Computed values

Q: What does DFT (r2SCAN) give for SrAg2Bi2 (space group #129)?
A: The M_tot per f.u. is 0.00 μ_B.

Q: What does DFT (r2SCAN) give for hexagonal InGaO3 (space group #194)?
A: The M_tot per f.u. is 0.00 μ_B.

Q: What does DFT (r2SCAN) give for WRe2N (space group #187)?
A: The M_tot per f.u. is 0.00 μ_B.

Task: estimate the DFT (PBE) result for Gd2In (space group #194).
Answer: M_tot per f.u. 15.00 μ_B

Q: What does DFT (LDA) give for CoAl (space group P-6m2)?
A: The M_tot per f.u. is 0.34 μ_B.

Task: estimate the r²SCAN+rVV10 result for CsNb3SnSb2 (space group C2/m).
Answer: M_tot per f.u. 0.00 μ_B

Task: estimate the r²SCAN+rVV10 result for Ge26Te3Se (space group #6).
Answer: M_tot per f.u. 0.00 μ_B

Task: estimate the DFT (r2SCAN) result for K2W3S4 (space group Pm-3m).
Answer: M_tot per f.u. 0.00 μ_B

Task: estimate the DFT (r2SCAN) result for LiLu3Mg2Ga3 (space group #38).
Answer: M_tot per f.u. 0.00 μ_B

Q: What does r²SCANh give for MgZnWO4F2 (space group P2/c)?
A: The M_tot per f.u. is 0.00 μ_B.

Task: estimate the DFT (PBE) result for CuBS2 (space group I-42d).
Answer: M_tot per f.u. 0.00 μ_B

Q: What does r²SCAN+rVV10 give for ScBr2Cl (space group C2/m)?
A: The M_tot per f.u. is 0.00 μ_B.

Task: estimate the DFT (r2SCAN) result for Y12Hf11WN24 (space group #164) (remark: the magnetic order is undecided).
Answer: M_tot per f.u. 0.37 μ_B

Task: estimate the DFT (r2SCAN) result for Sr2CdZrO5 (space group Ima2).
Answer: M_tot per f.u. 0.00 μ_B

Q: What does DFT (PBEsol) give for manganese silicon nitride (space group #166) (remark: not the ground state)?
A: The M_tot per f.u. is 0.00 μ_B.

Task: estimate the r²SCAN+rVV10 result for Rb2YBiS4 (space group P2/c).
Answer: M_tot per f.u. 0.00 μ_B

Task: estimate the DFT (r2SCAN) result for Hf2TiIrO8 (space group #35) (remark: another spin order may be lower).
Answer: M_tot per f.u. 1.00 μ_B

Task: estimate the DFT (r2SCAN) result for Sr4IrO6 (space group R-3c) (remark: the magnetic order is undecided).
Answer: M_tot per f.u. 1.00 μ_B

Q: What does HSEsol give for NaPrRuH6 (space group #129) (remark: another spin order may be lower)?
A: The M_tot per f.u. is 2.00 μ_B.

Task: estimate the HSE06+SOC result for C8H24N6NiO4 (space group #2).
Answer: M_tot per f.u. 2.00 μ_B

Task: estimate the DFT (r2SCAN) result for SrInAlTe4 (space group #125).
Answer: M_tot per f.u. 0.00 μ_B

Q: What does DFT (r2SCAN) give for La3Si6N11 (space group #100)?
A: The M_tot per f.u. is 0.00 μ_B.

Task: estimate the r²SCAN+U+rVV10 result for Co(N2H5)2(SO4)2 (space group #2).
Answer: M_tot per f.u. 0.00 μ_B

Q: What does r²SCANh give for TlAg31S16 (space group #44)?
A: The M_tot per f.u. is 0.00 μ_B.

Q: What does DFT (r2SCAN) give for Ti3Zn2In2 (space group Cmmm)?
A: The M_tot per f.u. is 0.00 μ_B.

Q: What does r²SCANh give for SrCa2P2 (space group #164)?
A: The M_tot per f.u. is 0.00 μ_B.

Task: estimate the DFT (r2SCAN) result for BaFeZnAs2 (space group P4/nmm).
Answer: M_tot per f.u. 0.00 μ_B

Q: What does r²SCANh give for RhSbO4 (space group #109)?
A: The M_tot per f.u. is 0.00 μ_B.

Task: estimate the DFT (PBE) result for Li5Tl2 (space group #166).
Answer: M_tot per f.u. 0.00 μ_B

Task: estimate the PW91 result for LiSbCr4O8 (space group #44).
Answer: M_tot per f.u. 0.00 μ_B

Task: estimate the r²SCAN+rVV10 result for LaZrF7 (space group #11).
Answer: M_tot per f.u. 0.00 μ_B

Q: What does DFT (r2SCAN) give for Ni8Ir18Au (space group #71)?
A: The M_tot per f.u. is 0.00 μ_B.